ZnPtTb [Pnma, #62] | PBE | calculated density: 11.67 g cm⁻³ | energy relative to the most stable decomposition products: -65 meV/atom | DOS at the Fermi level: 0.56 per eV per atom